DFT results

At the r2SCAN+U level, monoclinic Na2Np2O7 (P2_1/c) shows a net magnetization of 0.00 μ_B/atom.

According to r2SCAN+rVV10, Cs2LiW2NSe6 (P-421m) has a net magnetization of 0.00 μ_B/atom.

At the r2SCAN level, SrFe2P2 (I4/mmm) shows a net magnetization of 0.00 μ_B/atom.

At the HSE06 level, the (101) surface of TiAu2 (I4/mmm) (6.3 Å film) shows a net magnetization of 0.44 μ_B/atom.